DFT results

Crystal & Symmetry & Theory & Result \\
\hline
Li$_2$CoCrO$_4$ & Imma & r2SCANh & cell volume V 262.7 Å³; number of atoms in the cell 32; volume per atom 8.210 Å³ \\
aluminum antimonide (AlSb) & F$\bar{4}$3m & GGA-PBE & cell volume V (Z = 4) 244.2 Å³; volume per atom 30.53 Å³ \\
Ca$_2$MgAsBi & Cmc2$_1$ & PET-OMAD-S+D3(BJ) (machine-learned potential) & cell volume V (Z = 4) 525.8 Å³ \\
FePtNi$_2$ & F222 & HSE06 & unit cell volume 203.0 Å³; number of formula units Z 4 \\
SnPb$_2$SiO$_8$ & Immm & r2SCAN+rVV10 & conventional cell volume 284.4 Å³; number of formula units Z 2 \\
lithium thioindate (LiInS$_2$) & Pna2$_1$ & GGA-PBE & volume of the unit cell (Z = 4) 374.9 Å³ \\
fcc aluminum & - & PET-MAD-S 1.6 (machine-learned potential) & volume of the conventional unit cell (4 atoms) 63.72 Å³ \\
vanadium pentoxide (V$_2$O$_5$) & Cm & r2SCAN+rVV10 & unit cell volume 705.0 Å³; number of atoms in the cell 56 \\
HfZrAg & I4mm & r²SCAN & unit cell volume 125.0 Å³; number of atoms in the cell 6; volume per atom 20.83 Å³ \\
wurtzite InP & P63mc & GGA-PBE & cell volume V 105.5 Å³; number of atoms in the cell 4; volume per atom 26.39 Å³ \\
AlBNSb & P$\bar{6}$m2 & PBEsol+D3 & volume of the unit cell (4 atoms) 74.22 Å³ \\
TaRh6Sb & P4/mmm & r²SCAN & conventional cell volume 236.3 Å³; number of atoms in the cell 16 \\
CdSnO$_2$ & P4/nmm & LDA & cell volume V (Z = 2) 124.0 Å³ \\
NaNCO & R3m & PET-MAD-S 1.6 (machine-learned potential) & cell volume (hexagonal axes, 12 atoms) 167.2 Å³ \\
Zr3ZnN & Cmcm & r2SCAN+rVV10 & unit-cell volume 339.4 Å³; number of formula units Z 4; volume per atom 16.97 Å³ \\
WSb$_2$ & I4/mcm & SevenNet-l3i5 (machine-learned potential) & unit-cell volume 256.4 Å³; number of atoms in the cell 12 \\
BeCdSe$_2$ & I$\bar{4}$2d & r²SCAN & cell volume V (16 atoms) 355.6 Å³; volume per atom 22.23 Å³ \\
MgZnO2 & R-3m & rigid-ion Morse (force field) & unit-cell volume (hexagonal axes) 111.4 Å³; number of formula units Z 3 \\
CaTi$_2$In$_4$ & I4/mmm & GGA-PBEsol & unit cell volume (14 atoms) 300.7 Å³ \\
half-Heusler TiFeSb & - & AM05 & unit cell volume (Z = 4) 203.8 Å³ \\
Cs$_2$CuF$_4$ & I4/mmm & GGA-PBE & unit cell volume (Z = 2) 279.7 Å³; volume per atom 19.98 Å³ \\
thallium hexachlorostannate (Tl$_2$SnCl$_6$) & Fm$\bar{3}$m & r²SCAN & volume of the conventional unit cell 1007 Å³; number of atoms in the cell 36 \\
indium monosulfide (InS) & R3m & PBE+D3(BJ) & unit cell volume (hexagonal axes, Z = 6) 314.6 Å³ \\
ScTaPtZn & P4mm & GGA-PBE & cell volume (4 atoms) 69.46 Å³ \\